Calculations on Co4P4SeS3 [#146] with LDA+U yield a volume of the unit cell (hexagonal axes) of 461.4 Å³ and a number of atoms in the cell of 36.